| Compound | Symmetry | Theory | Im ε_inter at ħω = 3 eV | Im ε_inter at ħω = 5 eV |
|---|---|---|---|---|
| AlCa3GaGe2 | Imm2, No. 44 | r2SCAN meta-GGA | 15 | 6.4 |
| B3NbY | P21/m, No. 11 | r2SCAN meta-GGA | 12 | 8.2 |